Calculated properties

[PBEsol] orthorhombic SrPdP (Amm2): cell volume (6 atoms) = 128.5 Å³
[PBEsol] cubic cesium titanium(IV) chloride (Cs2TiCl6) (Fm-3m) (remark: doubtful): unit-cell volume (36 atoms) = 1062 Å³
[r²SCAN+rVV10] monoclinic AgCoCrF7 (Cc): conventional cell volume = 485.2 Å³, number of atoms in the cell = 40
[SevenNet-0+D3(BJ) (machine-learned potential)] tetragonal GaAlWO6 (P-42_1m): cell volume (18 atoms) = 184.6 Å³
[r2SCAN] cubic CoFe (Pm-3m): cell volume V = 22.89 Å³, number of formula units Z = 1
[r²SCAN+rVV10] Ti4SnGeAs2Te4 (I-42m): cell volume V = 486.9 Å³, number of atoms in the cell = 24, volume per atom = 20.29 Å³
[PBEsol] Mo4HfSiN2 (P-6m2): unit cell volume (Z = 1) = 107.8 Å³
[PBE+D3(BJ)] monoclinic BiSb3Se4Te2 (Pm): unit-cell volume = 284.1 Å³, number of formula units Z = 1
[LDA] Cu4SnGeTe6 (Cm): unit-cell volume = 641.1 Å³, number of formula units Z = 2
[PBEsol] tetragonal HfTi2Au (P4/mmm): unit cell volume (4 atoms) = 70.94 Å³
[HSE06] Ba4CaMg3Ge4 (Pm): unit cell volume (12 atoms) = 357.2 Å³
[rigid-ion Morse (force field)] Si3GeO8 (Immm): volume of the unit cell (24 atoms) = 206.9 Å³
[r2SCAN] V5P3N (P63/mcm): unit cell volume (Z = 2) = 205.7 Å³, volume per atom = 11.43 Å³
[HSE06] monoclinic IrSnSe (P2_1/c): unit cell volume = 240.4 Å³, number of atoms in the cell = 12, volume per atom = 20.03 Å³
[r²SCAN+rVV10] orthorhombic ScNiZn (Cmcm): unit cell volume = 181.1 Å³, number of formula units Z = 4
[PBEsol] orthorhombic V3C4 (Immm): cell volume = 108.5 Å³, number of atoms in the cell = 14
[r2SCAN] cubic bismuth sesquioxide (Bi2O3) (I-43d): unit-cell volume (40 atoms) = 874.8 Å³, volume per atom = 21.87 Å³
[PBE+D3(BJ)] rhombohedral Al2PSb (R3m): volume of the unit cell (hexagonal axes) = 292.9 Å³, number of formula units Z = 3
[HSE06] L21 ZrNi2In: conventional cell volume (16 atoms) = 245.9 Å³, volume per atom = 15.37 Å³
[MEAM (force field)] trigonal NiPt (P3m1): unit cell volume = 79.45 Å³, number of formula units Z = 3
[r²SCAN+rVV10] monoclinic PbCdSe2 (Cm): unit cell volume = 218.1 Å³, number of formula units Z = 2, volume per atom = 27.27 Å³
[HSE06] orthorhombic Hf3GaN2 (Immm): cell volume = 172.4 Å³, number of formula units Z = 2, volume per atom = 14.36 Å³
[r2SCAN] cubic ZrTc2 (Fd-3m): unit cell volume = 408.0 Å³, number of formula units Z = 8
[TM] tetragonal Zr5TaIr2 (P-4m2): conventional cell volume (8 atoms) = 151.7 Å³, volume per atom = 18.96 Å³